Crystal & Space group & Functional & Result \\
\hline
ordered Mo$_{0.5}$W$_{0.5}$S$_3$ & C2/m, no. 12 & PBEsol+DMFT & Sommerfeld coefficient γ 6.864 mJ/(mol K²) \\
TaNbPt2S6Se2 & Cm & PBEsol+DMFT & Sommerfeld coefficient γ 14.78 mJ/(mol K²) \\
Rh2InP & Pmmn & a learned potential, harmonic, at constant volume, without any electrons' part, on a structure that the potential relaxed and DFT didn't & harmonic phonon heat capacity at 298 K calculated with a machine-learned potential 91.2 J/(mol K) \\
C5H4CoNO3P & P21/c & r²SCAN+rVV10 & S$_{vib}$ at 50 K 20 J/(mol K); S$_{vib}$ at 100 K 56 J/(mol K); S$_{vib}$ at 200 K 122 J/(mol K); S$_{vib}$ at 298 K 180 J/(mol K); S$_{vib}$ at 600 K 328 J/(mol K); S$_{vib}$ at 1000 K 476 J/(mol K) \\
AlSc$_2$N$_3$ & P2$_1$/m, no. 11 & DFT (r2SCAN) & lowest ω$_{opt}$(Γ) (< 0 if imaginary) 175.0 cm-1; average linear thermal expansion coefficient at 300 K 8.069 10⁻⁶/K; heat-capacity-weighted average of the mode Grüneisen parameters at 300 K 1.871; C$_P$(T = 300 K) 110.82 J/(mol K); standard entropy at 298.15 K 86.34 J/(mol K) \\
Ir$_2$Mn$_2$Ca$_3$O$_{12}$ & P1, no. 1 & r²SCAN+U & energy above hull (E$_{hull}$) 101 meV per atom; D(E$_F$) 0.17 per eV per atom; bare electronic specific heat coefficient γ 7.8 mJ/(mol K²); density 6.26 g/cm³; spin-orbit-corrected formation energy per atom -1.987 eV/atom \\
NiRh$_2$ & P$\bar{3}$m1, no. 164 & PBEsol+DMFT & Sommerfeld coefficient γ 17.088 mJ/(mol K²) \\
SnNiHf$_{10}$Sb$_4$ & I422, no. 97 & DFT (r2SCAN) & energy above hull (E$_{hull}$) 24 meV per atom; cohesive energy of the solid 5.63 eV/atom; D(E$_F$) 0.61 per eV per atom; bare electronic specific heat coefficient γ 22.9 mJ/(mol K²); density 12.23 g/cm³; spin-orbit-corrected formation energy per atom -0.526 eV/atom \\